TiTa2W8 (space group #12) by r2SCAN meta-GGA => conventional cell volume (Z = 2) 356.1 Å³
Al2ZrTi (space group #99) by PET-OMAD-S (machine-learned potential) => conventional cell volume (4 atoms) 70.57 Å³, volume per atom 17.64 Å³